Calculated properties

Q: What does r2SCAN give for tetragonal Ir<sub>4</sub>SrB<sub>4</sub> (P4<sub>2</sub>/n, no. 86)?
A: The magnetic moment is 0.00 μB per formula unit.

Task: estimate the r²SCAN+rVV10 result for tetragonal Cd<sub>5</sub>Na<sub>3</sub> (I-4m2, no. 119).
Answer: magnetic moment 0.00 μB per formula unit

Q: What does r2SCAN give for monoclinic Mo<sub>3</sub>B<sub>4</sub>O<sub>15</sub> (Pm, no. 6)?
A: The magnetic moment is 0.00 μB per formula unit.

Q: What does PBEsol give for hexagonal CuGdGe (P6<sub>3</sub>/mmc, no. 194) (remark: other calculations of this phase find no net moment)?
A: The magnetic moment is 7.04 μB per formula unit.

Q: What does HSE06 give for tetragonal BeCN<sub>2</sub> (I-4m2, no. 119)?
A: The magnetic moment is 0.00 μB per formula unit.

Task: estimate the HSE06 result for monoclinic Ga<sub>2</sub>SrAs<sub>2</sub> (P2/m, no. 10).
Answer: magnetic moment 0.00 μB per formula unit

Task: estimate the PBE result for rhombohedral Hf<sub>2</sub>AsI<sub>2</sub> (R-3m, no. 166).
Answer: magnetic moment 0.00 μB per formula unit

Task: estimate the r2SCAN result for tetragonal Rh<sub>2</sub>CaSb<sub>2</sub> (P4/nmm, no. 129).
Answer: magnetic moment 0.00 μB per formula unit

Q: What does r2SCAN give for orthorhombic PtNi<sub>4</sub>La (Cmmm, no. 65)?
A: The magnetic moment is 1.7 μB per formula unit.

Task: estimate the r2SCAN result for orthorhombic NbTi<sub>5</sub> (Cmmm, no. 65).
Answer: magnetic moment 0.00 μB per formula unit

Q: What does PBEsol give for Zr2Co (I4/mmm)?
A: The magnetic moment is 0.45 μB per formula unit.

Q: What does r²SCAN+rVV10 give for rhombohedral PbCsCl<sub>3</sub> (R-3, no. 148)?
A: The magnetic moment is 0.00 μB per formula unit.

Q: What does r2SCAN give for orthorhombic Al<sub>3</sub>CuSi<sub>2</sub>O<sub>10</sub> (Pca2<sub>1</sub>, no. 29)?
A: The magnetic moment is 0.00 μB per formula unit.

Q: What does r2SCAN give for cubic K<sub>4</sub>PO<sub>5</sub>H (P2<sub>1</sub>3, no. 198)?
A: The magnetic moment is 0.00 μB per formula unit.

Q: What does r²SCAN+U give for triclinic MnKHP<sub>3</sub>O<sub>10</sub> (P-1, no. 2) (remark: the magnetic order is undecided)?
A: The magnetic moment is 0.00 μB per formula unit.

Task: estimate the r2SCAN result for AgCr2F7 (Imma).
Answer: magnetic moment 0.00 μB per formula unit

Task: estimate the r2SCAN result for Hf4Os7Ge6 (Im-3m).
Answer: magnetic moment 0.00 μB per formula unit

Task: estimate the r²SCAN+rVV10 result for orthorhombic MnCoFr<sub>2</sub>S<sub>4</sub> (Fddd, no. 70).
Answer: magnetic moment 0.00 μB per formula unit

Task: estimate the PBEsol+SOC result for monoclinic Co<sub>3</sub>NCl<sub>2</sub>I (Pm, no. 6) (remark: another spin order may be lower).
Answer: magnetic moment 3.80 μB per formula unit

Q: What does r2SCAN give for cubic Sn<sub>3</sub>Sc<sub>4</sub> (I-43d, no. 220)?
A: The magnetic moment is 0.00 μB per formula unit.

Task: estimate the r²SCAN+rVV10 result for MnNi6Ge (Fm-3m).
Answer: magnetic moment 6.34 μB per formula unit

Task: estimate the HSE12s result for tetragonal Cu<sub>8</sub>U<sub>3</sub>ScSi<sub>8</sub> (I4mm, no. 107) (remark: another spin order may be lower).
Answer: magnetic moment 6.23 μB per formula unit

Q: What does PBE+U give for Cs2RbMnF5 (P4/mbm) (remark: another spin order may be lower)?
A: The magnetic moment is 5.00 μB per formula unit.

Task: estimate the r2SCAN result for IrCo7 (Fm-3m).
Answer: magnetic moment 14.25 μB per formula unit

Task: estimate the r2SCAN result for orthorhombic NaIO<sub>3</sub> (Pnma, no. 62).
Answer: magnetic moment 0.00 μB per formula unit

Q: What does r2SCAN give for orthorhombic InY<sub>3</sub> (Immm, no. 71)?
A: The magnetic moment is 0.00 μB per formula unit.

Task: estimate the r2SCAN result for ScTi2Mn (P63/mmc).
Answer: magnetic moment 2.55 μB per formula unit

Task: estimate the r2SCAN result for tetragonal Al<sub>3</sub>Fe<sub>2</sub> (I4/mmm, no. 139).
Answer: magnetic moment 0.00 μB per formula unit

Q: What does PBE give for Hf2TaTiO8 (P-4m2) (remark: another spin order may be lower)?
A: The magnetic moment is 0.63 μB per formula unit.

Q: What does r2SCAN give for rhombohedral Bi<sub>4</sub>Hg<sub>4</sub>Pt<sub>5</sub> (R-3m, no. 166)?
A: The magnetic moment is 0.00 μB per formula unit.

Task: estimate the HSE06+D3(BJ) result for HfZrVTeSe5 (P1) (remark: another spin order may be lower).
Answer: magnetic moment 1.26 μB per formula unit

Q: What does r²SCAN+D4 give for monoclinic P<sub>2</sub>NH<sub>3</sub>S<sub>2</sub> (Cm, no. 8)?
A: The magnetic moment is 0.00 μB per formula unit.